MgCoGe2 in Cmcm | DFT-r2SCAN | bulk modulus 105 GPa
F4Na2Pd in P2_1/c, at 300 kelvin | DFT-r2SCAN | frequency below which heat is carried (50%) 43 cm-1 | frequency below which heat is carried (90%) 145 cm-1